First-principles data

rev-vdW-DF2 gives a nanosheet of FeCl$_2$ (two layers, parallel, Cl over a deeper Cl) a density of states within about 0.2 eV of the Fermi energy of 0.805 states/eV per atom, a degree of spin polarisation around E$_F$ of -100 %, a maximum local spin moment of 3.498 μ_B and a bilayer binding energy of 0.232 J/m².

HSE06+D3(BJ) gives a nanosheet of NiTe (two layers, parallel, Te over Ni) a density of states within about 0.2 eV of the Fermi energy of 0.544 states/eV per atom.